Computed values

- AgZn₂BO₄ (space group I222, No. 23): r2SCAN meta-GGA conventional cell volume (16 atoms) 166.9 Å³
- TiTaNbN₃ (space group P3m1, No. 156): DFT (PBEsol) cell volume (Z = 1) 60.58 Å³